Computed values

Calculations on FeY4Ge8 [Pmm2, orthorhombic] with r2SCAN meta-GGA yield a nearest neighbours (Fe–Ge) of 2.32 Å, a nearest neighbours (Ge–Ge) of 2.55 Å and a nearest neighbours (Y–Ge) of 2.96 Å.